DFT results

MgCuRbSe₂ (Cmme, #67) by r²SCAN+rVV10 shifted to the HSE06 gap => refractive index along the a axis at 589 nm 2.22, refractive index for 589 nm light polarised parallel to the b-axis 2.20, nc(589 nm) 2.24
Ag3AsSe4 (Pmn21) by r²SCAN+rVV10 shifted to the HSE06 gap => refractive index along the a axis at 589 nm 3.13, refractive index for 589 nm light polarised parallel to the b-axis 3.88, nc(589 nm) 3.94
KFrAt₂ (R3̄m, #166) by r²SCAN+rVV10 shifted to the HSE06 gap => n⊥c (λ = 589 nm) 1.87, nc(589 nm) 1.88
Gd₂B₄O₉ (P1̄, #2) by r²SCAN shifted to the HSE06 gap => n(589 nm) at 49° from the b axis 1.76, refractive index for 589 nm light polarised at an angle of 21° to the a-axis 1.79, principal refractive index at 589 nm (axis inclined 24° to c) 1.79
MgBiNaCl₆ (P3̄1c, #163) by r²SCAN+rVV10 shifted to the HSE06 gap => n⊥c (λ = 589 nm) 1.96, nc(589 nm) 1.89
α-NiS (P6₃/mmc, #194) by r²SCAN shifted to the HSE06 gap => n⊥c (λ = 589 nm) 4.09, nc(589 nm) 4.19
MoTiRb₂N₄ (I4̄, #82) by r²SCAN shifted to the HSE06 gap => n⊥c (λ = 589 nm) 2.91, nc(589 nm) 2.89
ZrCuNaSe₃ (Pnma, #62) by r²SCAN shifted to the HSE06 gap => refractive index along the a axis at 589 nm 2.90, refractive index for 589 nm light polarised parallel to the b-axis 3.50, nc(589 nm) 3.55